Simulation summary

According to r2SCAN meta-GGA, orthorhombic TlAgHgTe$_2$ (space group No. 62) has a conventional cell volume of 617.8 Å³ and a number of atoms in the cell of 20.